Computed values

Ag2ZnSiS4 in Pc; the study of doping limits (r2SCAN, against HSE06's band edges); E_C − E_F at the n-type doping limit 1.173 eV; p-type Fermi level limit above E_v 0.30 eV